r2SCAN gives Al2GaV5 (space group I4/mmm) (remark: With all its spins parallel, the crystal lies 9.9 meV per spin above this order in r2SCAN, which is far less than in the model. So its spins don't follow the model, and none of these values can be relied on) a Curie Weiss temperature of -335 K. optB86b-vdW gives 1T-ZrS2 a computed band gap of 0.78 eV. Experimentally, ZrS2 (P-3m1) has a band gap of 1.68 eV (C6, indirect). r²SCAN with HSE06 band edges gives Be on B's site in PdB2O4 (space group I-42d) (site 8d at 1.0 0.25 0.12) (remark: further charges may be stable) a transition level above valence band (0/-1) of 0.85 eV and a transition level below conduction band (0/-1) of 2.08 eV. HISS gives a (110) film of IrSr2 (thickness ~8 Å, Rh replacing the outermost Ir atoms) a computed band gap of 0.00 eV. r2SCAN gives AlGaPd (space group F-43m) an electrons per atom (filled shells, Pd 4d) of 9.3, a band centre from the Fermi level (filled shells, Pd 4d) of -4.14 eV, an electrons per atom (filled shells, Ga 4s) of 1.1, a band centre from the Fermi level (filled shells, Ga 4s) of -6.68 eV, an electrons per atom (filled shells, Ga 4p) of 2.1 and a band centre from the Fermi level (filled shells, Ga 4p) of -3.36 eV. r2SCAN predicts that FeTlS2 (space group C2/m) has a gap slope with pressure of -41.0 meV/GPa, a computed gap slope with log volume of 0.79 eV, a computed least direct gap slope with log volume of 0.70 eV, a log moment slope with log volume of 0.23 and a hydrostatic bulk modulus of 19.4 GPa. r2SCAN gives TiMn2Si (space group I4/mmm) a volume of 12.0 Å³ per atom. OFR2 predicts that Na substituting for Hf in Co2HfSi2 (space group I4/mmm) (1 in 5) has a density of states within about 0.4 eV of the Fermi level of 0.495 states/eV per atom.